Computed values

formula, space group, functional, remark, result
Mg4S2SeTe, P3m1, DFT (PBEsol), -, unit cell volume 206.7 Å³; number of atoms in the cell 8; volume per atom 25.84 Å³
Ru2Co4Ag, R3m, MACE-MPA-0 (machine-learned potential), -, unit cell volume (hexagonal axes) 271.4 Å³; number of formula units Z 3
Co2MgSr3O6, "C2, monoclinic", MACE-MPA-0 (machine-learned potential), not the ground state, unit cell volume 375.8 Å³; number of atoms in the cell 24
Co7La2, "R-3m, rhombohedral", r2SCAN meta-GGA, -, "unit cell volume (hexagonal axes, 54 atoms) 833.8 Å³"
Pd2InAu, "P4mm, tetragonal", HISS+SOC, -, unit cell volume 67.49 Å³; number of atoms in the cell 4
Sn3BaI8, "R-3m, rhombohedral", r²SCAN+rVV10, -, unit cell volume (hexagonal axes) 1570 Å³; number of formula units Z 3
calcite CaCO3, R-3c, DFT-LDA, -, "unit cell volume (hexagonal axes, 30 atoms) 353.3 Å³"
C12H8F3N3O, "P-1, triclinic", r²SCAN+rVV10, -, unit cell volume (54 atoms) 524.3 Å³; volume per atom 9.710 Å³